First-principles data

| Formula | Functional | Result |
|---|---|---|
| Nb$_{3}$Al$_{2}$C (100) on a terbium monotelluride (100) substrate | r²SCAN+rVV10 | interfacial work of separation 1.86 J/m²; shortest nearest-neighbor distance across the interface 2.39 Å; Φ(Nb$_{3}$Al$_{2}$C) − Φ(TbTe) 0.61 eV |
| InGaSb$_{2}$ (001) [zincblende (100)] on a tetragonal lead titanate (100) substrate | r²SCAN+rVV10 | interfacial work of separation 0.700 J/m²; shortest nearest-neighbor distance across the interface 1.94 Å; interface dipole 0.964 eV |